{"formula": "cubic BAs", "sg": "F-43m", "xc": "PBEsol, at 300 K with vibrations, on the crystal relaxed again in that", "unit cell volume (Z = 4) [Å³]": 109.4, "volume per atom [Å³]": 13.67}
{"formula": "RbN", "sg": "Immm, no. 71", "xc": "r2SCAN+rVV10", "unit cell volume (8 atoms) [Å³]": 197.0}
{"formula": "Co3Ni", "sg": "R-3m, no. 166", "xc": "DFT (LDA)", "conventional cell volume (hexagonal axes) [Å³]": 120.2, "number of atoms in the cell": 12, "volume per atom [Å³]": 10.02}
{"formula": "Hg2MgTe3", "sg": "P-3m1, no. 164", "xc": "DFT-r2SCAN", "volume of the conventional unit cell [Å³]": 167.5, "number of formula units Z": 1}
{"formula": "GaIrS3", "sg": "Cmc2_1, no. 36", "xc": "r2SCAN+rVV10", "unit cell volume [Å³]": 372.6, "number of formula units Z": 4}
{"formula": "antifluorite potassium sulphide", "xc": "DFT-PBE", "unit cell volume [Å³]": 414.8, "number of formula units Z": 4}
{"formula": "PtPd2NiGe2", "sg": "P-4m2", "xc": "vdW-DF-cx", "volume of the conventional unit cell [Å³]": 88.42, "number of formula units Z": 1, "volume per atom [Å³]": 14.74}
{"formula": "SnSi3", "sg": "P-4m2", "xc": "DFT-PBEsol", "volume of the conventional unit cell (4 atoms) [Å³]": 92.75}